Pt$_{6}$Zn$_{5}$Si (space group Immm, no. 71) by DFT-r2SCAN -> energy above hull 24 meV/atom, cohesive energy 4.47 eV/atom, states at Fermi level 0.20 per eV per atom, unenhanced Sommerfeld coefficient 5.5 mJ/(mol K²), density 14.97 g/cm³, formation energy with spin-orbit coupling -0.591 eV/atom
La2Ag3AuAl4 (space group P-4m2) by DFT-r2SCAN -> energy above hull 44 meV/atom, cohesive energy 3.91 eV/atom, states at Fermi level 0.60 per eV per atom, unenhanced Sommerfeld coefficient 14.1 mJ/(mol K²), density 7.10 g/cm³, formation energy with spin-orbit coupling -0.490 eV/atom
Mn3FeN (space group Pm-3m) by DFT-r2SCAN -> energy above hull 50 meV/atom, cohesive energy 4.08 eV/atom, states at Fermi level 0.34 per eV per atom, unenhanced Sommerfeld coefficient 4.00 mJ/(mol K²), density 6.50 g/cm³
La$_{2}$InGe$_{2}$ (space group P4/mbm, no. 127) by DFT-r2SCAN -> energy above hull 0.0 meV/atom, cohesive energy 4.47 eV/atom, states at Fermi level 0.47 per eV per atom, unenhanced Sommerfeld coefficient 5.55 mJ/(mol K²), density 6.73 g/cm³
Nb2NiTe5 (space group Cmcm) by r²SCAN+rVV10 -> energy above hull 8 meV/atom, cohesive energy 4.34 eV/atom, states at Fermi level 0.24 per eV per atom, unenhanced Sommerfeld coefficient 4.56 mJ/(mol K²), density 6.83 g/cm³, formation energy with spin-orbit coupling -0.468 eV/atom
CaMg$_{2}$Ni$_{9}$ (space group R$\bar{3}$m, no. 166) by DFT-r2SCAN -> energy above hull 0.0 meV/atom, cohesive energy 4.07 eV/atom, states at Fermi level 0.75 per eV per atom, unenhanced Sommerfeld coefficient 21.1 mJ/(mol K²), density 6.54 g/cm³
YMg$_{2}$Pd$_{2}$ (space group I4/mmm, no. 139) by DFT-r2SCAN -> energy above hull 73 meV/atom, cohesive energy 3.78 eV/atom, states at Fermi level 0.45 per eV per atom, unenhanced Sommerfeld coefficient 5.30 mJ/(mol K²), density 5.79 g/cm³
Ba2Ir4GaGe4 (space group Cmcm) by DFT-r2SCAN -> energy above hull 5 meV/atom, cohesive energy 5.29 eV/atom, states at Fermi level 0.32 per eV per atom, unenhanced Sommerfeld coefficient 8.2 mJ/(mol K²), density 10.32 g/cm³, formation energy with spin-orbit coupling -0.648 eV/atom
ordered Sr$_{0.75}$Ca$_{0.25}$ (space group I4/mmm, no. 139) by DFT-r2SCAN -> energy above hull 23 meV/atom, cohesive energy 1.85 eV/atom, states at Fermi level 0.84 per eV per atom, unenhanced Sommerfeld coefficient 1.97 mJ/(mol K²), density 2.36 g/cm³
Sc$_{2}$Ni$_{2}$Cu (space group P4/mbm, no. 127) by DFT-r2SCAN -> energy above hull 68 meV/atom, cohesive energy 4.59 eV/atom, states at Fermi level 0.68 per eV per atom, unenhanced Sommerfeld coefficient 8.00 mJ/(mol K²), density 5.86 g/cm³
Ce$_{3}$BiTe$_{2}$ (space group P$\bar{3}$m1, no. 164) by r²SCAN+rVV10 -> energy above hull 1 meV/atom, cohesive energy 4.95 eV/atom, states at Fermi level 0.81 per eV per atom, unenhanced Sommerfeld coefficient 11.46 mJ/(mol K²), density 7.25 g/cm³, formation energy with spin-orbit coupling -1.500 eV/atom
Ta$_{2}$PtTe$_{7}$ (space group C2/m, no. 12) by r²SCAN+rVV10 -> energy above hull 8 meV/atom, cohesive energy 4.43 eV/atom, states at Fermi level 0.15 per eV per atom, unenhanced Sommerfeld coefficient 3.6 mJ/(mol K²), density 8.69 g/cm³, formation energy with spin-orbit coupling -0.381 eV/atom
Sr2YGeSe5 (space group Cmc21) by r²SCAN+rVV10 -> energy above hull 44 meV/atom, cohesive energy 4.60 eV/atom, states at Fermi level 0.04 per eV per atom, unenhanced Sommerfeld coefficient 0.99 mJ/(mol K²), density 4.97 g/cm³
Hf$_{2}$CrPt$_{9}$ (space group P4/mmm, no. 123) by DFT-r2SCAN -> energy above hull 4 meV/atom, cohesive energy 6.49 eV/atom, states at Fermi level 0.67 per eV per atom, unenhanced Sommerfeld coefficient 19.0 mJ/(mol K²), density 19.07 g/cm³, formation energy with spin-orbit coupling -0.851 eV/atom
Ge$_{2}$AsTe$_{4}$ (space group C2/m, no. 12) by r²SCAN+rVV10 -> energy above hull 81 meV/atom, cohesive energy 2.99 eV/atom, states at Fermi level 0.32 per eV per atom, unenhanced Sommerfeld coefficient 5.32 mJ/(mol K²), density 6.20 g/cm³, formation energy with spin-orbit coupling 0.042 eV/atom
NbMnP (space group Pnma, no. 62) by DFT-r2SCAN -> energy above hull 0.0 meV/atom, cohesive energy 5.21 eV/atom, states at Fermi level 0.51 per eV per atom, unenhanced Sommerfeld coefficient 3.60 mJ/(mol K²), density 7.34 g/cm³
La2IrCu (space group P4/mmm) by DFT-r2SCAN -> energy above hull 133 meV/atom, cohesive energy 5.13 eV/atom, states at Fermi level 0.70 per eV per atom, unenhanced Sommerfeld coefficient 6.60 mJ/(mol K²), density 9.30 g/cm³, formation energy with spin-orbit coupling -0.392 eV/atom
ordered LaGa$_{1.5}$Al$_{0.5}$ (space group Fmmm, no. 69) by DFT-r2SCAN -> energy above hull 2 meV/atom, cohesive energy 4.08 eV/atom, states at Fermi level 0.48 per eV per atom, unenhanced Sommerfeld coefficient 3.42 mJ/(mol K²), density 5.85 g/cm³
Mg$_{5}$Ga$_{2}$Sn (space group I4/mcm, no. 140) by DFT-r2SCAN -> energy above hull 60 meV/atom, cohesive energy 2.33 eV/atom, states at Fermi level 0.37 per eV per atom, unenhanced Sommerfeld coefficient 7.04 mJ/(mol K²), density 3.68 g/cm³, formation energy with spin-orbit coupling -0.139 eV/atom
Rh5PtAl6 (space group Cmmm) by DFT-r2SCAN -> energy above hull 32 meV/atom, cohesive energy 5.66 eV/atom, states at Fermi level 0.29 per eV per atom, unenhanced Sommerfeld coefficient 8.3 mJ/(mol K²), density 8.99 g/cm³, formation energy with spin-orbit coupling -1.117 eV/atom
PbSn$_{3}$Se$_{4}$ (space group Cmmm, no. 65) by r²SCAN+rVV10 -> energy above hull 35 meV/atom, cohesive energy 3.53 eV/atom, states at Fermi level 0.013 per eV per atom, unenhanced Sommerfeld coefficient 0.24 mJ/(mol K²), density 6.67 g/cm³, formation energy with spin-orbit coupling -0.461 eV/atom
Y3IrC4 (space group Immm) by DFT-r2SCAN -> energy above hull 79 meV/atom, cohesive energy 6.70 eV/atom, states at Fermi level 0.33 per eV per atom, unenhanced Sommerfeld coefficient 6.24 mJ/(mol K²), density 7.56 g/cm³, formation energy with spin-orbit coupling -0.460 eV/atom
ScNi2As2 (space group P4/nmm) by DFT-r2SCAN -> energy above hull 123 meV/atom, cohesive energy 4.49 eV/atom, states at Fermi level 0.57 per eV per atom, unenhanced Sommerfeld coefficient 6.75 mJ/(mol K²), density 6.91 g/cm³
Nb$_{7}$B$_{6}$C$_{3}$ (space group Cmmm, no. 65) by DFT-r2SCAN -> energy above hull 0.0 meV/atom, cohesive energy 7.33 eV/atom, states at Fermi level 0.18 per eV per atom, unenhanced Sommerfeld coefficient 6.7 mJ/(mol K²), density 7.39 g/cm³